Simulation summary

At the PBEsol level, Na2CrO4 (I-42m) shows a cell volume of 246.1 Å³, a number of atoms in the cell of 14 and a volume per atom of 17.58 Å³. At the PBEsol level, Pt2CuAl4 (R-3m) shows a cell volume (hexagonal axes) of 316.2 Å³ and a number of formula units Z of 3. According to r²SCAN+D3(BJ), Lu2O3 (Ia-3) has a cell volume of 1103 Å³, a number of atoms in the cell of 80 and a volume per atom of 13.79 Å³. At the r²SCAN level, SnGeF8 (C2/m) shows a cell volume of 263.0 Å³, a number of formula units Z of 2 and a volume per atom of 13.15 Å³. According to MACE-MPA-0 (machine-learned potential), MgHg3O4 (Amm2) has a cell volume of 278.7 Å³, a number of formula units Z of 2 and a volume per atom of 17.42 Å³. At the r²SCAN+U level, Li2FeF6 (P42/mnm) shows a cell volume (Z = 2) of 187.9 Å³. At the PBEsol level, CePdAs (P6_3/mmc) shows a cell volume (6 atoms) of 123.1 Å³. At the LDA level, Sc2IrZn (Fm-3m) shows a cell volume of 262.2 Å³ and a number of atoms in the cell of 16.